Simulation summary

r2SCAN gives InAl2Ge2 (P-3m1) an absorption of a small sphere in water (400 to 700 nm) of 8.1 μm²/μm³ and an absorption of a small sphere in water (700 to 1350 nm) of 4.0 μm²/μm³.
r2SCAN gives CaRh2Ga2 (P4/mbm) an absorption of a small sphere in water (400 to 700 nm) of 17 μm²/μm³ and an absorption of a small sphere in water (700 to 1350 nm) of 5.7 μm²/μm³.